Calculated properties

K$_{2}$ZnSe$_{2}$ (#72) by r2SCAN+D3(BJ) -> cell volume V (20 atoms) 571.4 Å³
CsSc3S4 (R-3m) by r2SCAN+rVV10 -> cell volume V (hexagonal axes, Z = 3) 509.8 Å³, volume per atom 21.24 Å³
Co4Pt5 (I4/mmm) by EAM (force field) -> volume of the conventional unit cell (Z = 2) 236.2 Å³, volume per atom 13.12 Å³
cobalt thiophosphate (#12) by r2SCAN+D3 (remark: D3 may have made this false) -> unit cell volume (20 atoms) 375.4 Å³
HfZr2TiS8 (C222) by MS1 -> unit cell volume (24 atoms) 569.4 Å³, volume per atom 23.73 Å³
CaHfSb$_{2}$ (#166) by PBEsol -> volume of the unit cell (hexagonal axes) 322.9 Å³, number of formula units Z 3
VMoAs4 (Cm) by r2SCAN -> volume of the unit cell (Z = 2) 198.2 Å³
Tl(IO$_{3}$)(SeO$_{4}$) (#2) by r2SCAN+rVV10 -> cell volume V (20 atoms) 318.0 Å³, volume per atom 15.90 Å³